Calculated properties

monoclinic CsSbO2 in C2/c was studied in r2SCAN+rVV10, where its electron DOS mass equals 2.10 m0, its smallest principal value of the conduction-band effective mass tensor equals 0.95 m0, its m*_e along the heaviest axis equals 2.27 m0, its vertical energy gap from the conduction band edge to the next band up equals 1.09 eV, its m*_DOS,h equals 9.88 m0 and its hole effective mass in the lightest direction equals 1.39 m0.
orthorhombic Ga in Cmce (ε_[100] = +1%, uniaxial) was studied in r²SCAN (remark: doubtful), where its strain energy equals 0.461 meV atom⁻¹.
LiYS2 in P3m1 was studied in r²SCAN, where its D_calc equals 2.97 g/cm³, its energy relative to competing phases equals 20 meV atom⁻¹ and its cohesive energy equals 5.00 eV per atom.
monoclinic MnCl2F in C2/c was studied in a test of r2SCAN+U+rVV10's magnetic order (no splitting calculated), where its average altermagnetic spin splitting (HSE06) equals 0.000 eV.